Calculated properties

[r2SCAN+rVV10] rhombohedral RbLaTeSe (space group R3m): distance between the nearest lanthanum and selenium atoms = 3.05 angstrom, distance between the nearest lanthanum and tellurium atoms = 3.23 angstrom, distance between the nearest rubidium and selenium atoms = 3.51 angstrom
[r2SCAN] tetragonal ScPd2Zn (space group I4/mmm): distance between the nearest palladium and zinc atoms = 2.76 angstrom, distance between the nearest scandium and palladium atoms = 2.76 angstrom
[r2SCAN] tetragonal Sc5ZrPd4 (space group P4/mmm): distance between the nearest scandium and palladium atoms = 2.84 angstrom, distance between the nearest scandium and zirconium atoms = 3.20 angstrom
[r2SCAN] tetragonal Rh18Zn11B8 (space group P4/mbm): distance between the nearest rhodium and boron atoms = 2.10 angstrom, distance between nearest zinc atoms = 2.53 angstrom, distance between the nearest rhodium and zinc atoms = 2.57 angstrom, distance between the nearest zinc and boron atoms = 2.58 angstrom
[r2SCAN+rVV10] monoclinic Tl3Dy2ErTe6 (space group C2/m): distance between the nearest erbium and tellurium atoms = 3.06 angstrom, distance between the nearest dysprosium and tellurium atoms = 3.08 angstrom, distance between the nearest thallium and tellurium atoms = 3.42 angstrom
[r2SCAN] orthorhombic TaCrCo (space group Amm2): distance between nearest chromium atoms = 2.34 angstrom, distance between nearest cobalt atoms = 2.35 angstrom, distance between the nearest chromium and cobalt atoms = 2.38 angstrom, distance between the nearest tantalum and cobalt atoms = 2.79 angstrom
[r2SCAN+rVV10] K3Tl2AgCl6 (space group C2/m): distance between the nearest silver and chlorine atoms = 2.81 angstrom, distance between the nearest potassium and chlorine atoms = 3.03 angstrom, distance between the nearest thallium and chlorine atoms = 3.14 angstrom
[r2SCAN] WPd6Pt (space group Amm2): distance between the nearest tungsten and platinum atoms = 2.71 angstrom, distance between the nearest palladium and platinum atoms = 2.72 angstrom, distance between nearest palladium atoms = 2.73 angstrom
[r2SCAN] tetragonal CaRuRhP2 (space group I-4m2): distance between the nearest rhodium and phosphorus atoms = 2.35 angstrom, distance between the nearest ruthenium and phosphorus atoms = 2.35 angstrom, distance between the nearest calcium and phosphorus atoms = 3.08 angstrom
[r2SCAN] tetragonal ZrCo4Al8 (space group I4/mmm): distance between the nearest cobalt and aluminum atoms = 2.45 angstrom, distance between the nearest zirconium and aluminum atoms = 2.82 angstrom
[r2SCAN] orthorhombic Na2SO4 (space group Pnma): distance between the nearest sulfur and oxygen atoms = 1.48 angstrom, distance between the nearest sodium and oxygen atoms = 2.28 angstrom
[r2SCAN] Ti9NbAl2 (space group P4/mmm): distance between nearest titanium atoms = 2.85 angstrom, distance between the nearest titanium and aluminum atoms = 2.86 angstrom, distance between the nearest titanium and niobium atoms = 2.87 angstrom